Computed values

AlN (aluminum nitride), W substitutional on Al, in the growth that favours it most; r2SCAN with HSE06 band edges; E_form at the VBM (q = +3): -3.70 eV; E_form at the VBM (q = +1): 0.42 eV; E_form at the VBM (q = 0): 4.62 eV; E_form at the VBM (q = -1): 9.34 eV; E_form at the VBM (q = -2): 14.89 eV